Calculated properties

YRh4ZnAl2 (space group P4/mmm) by r2SCAN => mean Bader charge (Y) 1.60 e, mean Bader charge (Rh) -1.33 e, mean Bader charge (Zn) 0.44 e, mean Bader charge (Al) 1.63 e